At the HSE06 hybrid DFT level, Li on the Cd site (LiCd) in Cu2CdSiSe3S [Cm] shows a (0/-1) CTL above the VBM of 0.08 eV and a (0/-1) CTL below the CBM of 1.60 eV.

At the r2SCAN with HSE06 band edges level, O on F's site in K5Y2Si4O13F [P21/m] (remark: further charges may be stable) shows a N_unpaired (q = 0) of 1 and a N_unpaired (q = -1) of 0.00.

At the r2SCAN meta-GGA level, an AgZn2AlO4(101) slab [I-42m] shows a surface ionization energy of 5.81 eV.

At the r2SCAN+rVV10 level, La2SnO2S3 [Pnma] shows a cell volume per atom of 20.4 A^3/atom.

According to r2SCAN meta-GGA, Ca3Mg2Pd3 [P63/mcm] has a magnitude of the Mg quadrupole coupling constant of 0.426 MHz, a maximum magnesium nuclear quadrupole resonance (NQR) frequency of 0.128 MHz, an electric field gradient Vzz at Pd of 7.34 ×10²¹ V/m², a quadrupole asymmetry parameter for palladium of 0.43, a magnitude of the Pd quadrupole coupling constant of 117 MHz and a maximum palladium nuclear quadrupole resonance (NQR) frequency of 34.0 MHz.

At the r2SCAN+rVV10 level, Rb3LiTl4Br8 [C2/m] shows an electric field gradient Vzz at Li of 0.055 ×10²¹ V/m², a quadrupole asymmetry parameter for lithium of 0.20, a magnitude of the Li quadrupole coupling constant of 0.053 MHz and a maximum lithium nuclear quadrupole resonance (NQR) frequency of 0.027 MHz.

At the vdW-DF3-opt1 level, MgPb2SnSe4 [P2/m] shows a heat of formation of -0.69 eV/atom.

At the r2SCAN+U level, Ba2V3F10 [C2/m] shows an average net Bader charge per Ba atom of 1.74 e, an average net Bader charge per V atom of 1.61 e and an average net Bader charge per F atom of -0.83 e.

According to r2SCAN meta-GGA, Sc4PdPt2Zn [R-3m] has a median phonon energy weighted by contribution to the resistivity at 77 K of 6.2 meV.

At the PBEsol+D3(BJ) level, sulfurous anhydride [Aea2] shows a min. optical phonon freq. at Γ (imag. as negative) of 61.45 cm⁻¹.

At the r2SCAN meta-GGA level, Ta3Fe2Ru [P4/mmm] shows a bulk modulus B0 of 232 GPa.

At the r2SCAN+rVV10 level, RbSrI2Br [P4/mmm] shows a cell volume per atom of 47.6 A^3/atom.

At the r2SCAN meta-GGA level, an A15 Ta3Sn(211) slab shows an electron work function of 4.01 eV.

At the r2SCAN meta-GGA level, Cd5Li4 [I4/mmm] (remark: doubtful) shows an electronic density of states near the Fermi level (within about 0.2 eV) of 0.280 states/eV per atom.

According to r2SCAN+rVV10, VBSe3 [R-3] (at 300 K) (remark: metallic, and in good metals electrons carry most of the heat; the lattice part leaves out scattering by electrons, so may be too high) has a lattice thermal conductivity (κl) along [100] of 8.9 W/m·K, a lattice thermal conductivity along the b axis of 8.9 W/m·K and a κL,c of 1.8 W/m·K.

According to optB86b-vdW, PdAu3Sn6 [P3m1] (remark: doubtful: the average over energy may be far from the value at the Fermi level itself, and can even change the other way) has an electronic density of states near the Fermi level (within about 0.2 eV) of 0.425 states/eV per atom.

According to r2SCAN meta-GGA, Sc2Ta3Ir5 [P21/m] has a site magnetic moment (max.) of 0.08 μB, a magnetization of 0.01 T and an abs((N_↑ − N_↓)/(N_↑ + N_↓)) at EF of 16 %.

According to r2SCAN with HSE06 band edges, Sb on the Ge site (SbGe) in Ge7Si9 [Pm] (under growth conditions most conducive to the defect, on the 1a site at (0.63, 0, 0.63)) (remark: further charges may be stable) has an E_f(q = +1, EF = E_VBM) of 0.24 eV and an E_f(q = 0, EF = E_VBM) of 1.21 eV.

According to r2SCAN meta-GGA, LaRhPdSn2 [P21/m] has an abs. cross section per particle volume (small sphere in water, 400–700 nm) of 24 μm²/μm³ and an abs. cross section per particle volume (small sphere in water, 700–1350 nm) of 7.2 μm²/μm³.

According to rVV10, CH3N3O2Se [P-1] (at 8 gigapascals) (remark: without LO-TO splitting) has a highest Γ-point phonon frequency of 3159 cm⁻¹.

According to r2SCAN meta-GGA, AgV2O6 [P-1] has a heat of formation of -2.00 eV/atom.

At the r2SCAN meta-GGA level, YAg2Zn5 [Immm] shows an absorptive part of the interband relative permittivity at 0.5 eV of 90, an absorptive part of the interband relative permittivity at 0.75 eV of 64, an absorptive part of the interband relative permittivity at 1 eV of 52, an absorptive part of the interband relative permittivity at 1.25 eV of 32, an absorptive part of the interband relative permittivity at 1.5 eV of 23 and an absorptive part of the interband relative permittivity at 2 eV of 15.

At the r2SCANh level, TlGaO2 [P41212] shows a cell volume per atom of 16.4 A^3/atom.

According to r2SCAN+rVV10, the (010) surface of GeSe2 [Ibam] (ending in Se over Ge) has a direction-averaged surface stress (tensile positive) of 0.0 N/m.